{"compound": "InAgSiTe4", "space_group": "I-4", "method": "DFT (LDA)", "computed E_g [eV]": 0.94}
{"compound": "Ag2Mo2O7", "space_group": "P-1", "system": "holes", "method": "r2SCAN+SOC", "thermopower at 900 K for a doping level of 1e+18 cm⁻³ [μV/K]": 809, "thermopower at 900 K for a doping level of 1e+19 cm⁻³ [μV/K]": 611, "thermopower at 900 K for a doping level of 1e+20 cm⁻³ [μV/K]": 413, "thermopower at 900 K for a doping level of 1e+21 cm⁻³ [μV/K]": 220}
{"compound": "IrRaCl6", "space_group": "C2/c", "method": "r2SCAN+rVV10 shifted to the HSE06 gap", "computed onset energy in excess of the band gap E_g [eV]": 0.02, "lowest photon energy with direct absorption coefficient α_dir ≥ 10 μm⁻¹ [eV]": 1.39, "linear absorption coefficient (direct transitions, 589 nm) [per μm]": 20, "theoretical maximum power conversion efficiency of a 0.5 μm thick solar cell from direct absorption [%]": 30.1}
{"compound": "NaHIBr", "space_group": "Cm", "method": "r2SCAN+rVV10", "H 1s orbital occupancy per atom": 0.7, "centre of gravity of the occupied H 1s states with respect to the top of the valence band [eV]": -5.39, "I 5p orbital occupancy per atom": 5.4, "centre of gravity of the occupied I 5p states with respect to the top of the valence band [eV]": -0.86, "Br 4p orbital occupancy per atom": 5.5, "centre of gravity of the occupied Br 4p states with respect to the top of the valence band [eV]": -1.91}
{"compound": "Cu2AgSiF8", "space_group": "P-1", "method": "r2SCAN+SOC", "spin magnetization [T]": 0.08}
{"compound": "KV5Se8", "space_group": "Cm", "system": "at 300 K", "method": "DFT-r2SCAN", "median velocity of phonons carrying heat along the best-conducting direction [km/s]": 1.7, "median heat-carrier lifetime in the most thermally conductive direction [ps]": 7.1}
{"compound": "PNF2", "space_group": "Cmc21", "system": "fluorine vacancy, in the growth limit that most favours this defect", "method": "r2SCAN+rVV10 with HSE06 band edges", "remark": "further charges may be stable", "defect formation energy at the valence band maximum (q = +1) [eV]": -0.21, "defect formation energy at the valence band maximum (q = 0) [eV]": 1.82, "defect formation energy at the valence band maximum (q = -1) [eV]": 5.84}
{"compound": "InPtNb", "space_group": "F-43m", "method": "PBE0", "computed E_g [eV]": 1.65}
{"compound": "UPa3Rb3N8", "space_group": "R-3m", "method": "r2SCAN shifted to the HSE06 gap", "index of refraction at 589 nm for light polarized perpendicular to the c-axis": 2.58, "c-axis refractive index at 589 nm": 2.09}
{"compound": "CsCl-type ZnMn", "method": "DFT-r2SCAN", "heat of formation [eV atom⁻¹]": -0.11}
{"compound": "Al2BeB28", "space_group": "P1", "method": "r2SCAN+SOC", "r2SCAN+SOC band gap [eV]": 0.85}
{"compound": "C14H15FN2O2S", "space_group": "P-1", "method": "r2SCAN+rVV10", "conduction-band effective mass 15° off the bc-plane normal [m_0]": 4.8, "electron effective mass at 14° from the b axis [m_0]": 8.2, "m_e* at 4° from the ab-plane normal [m_0]": 39}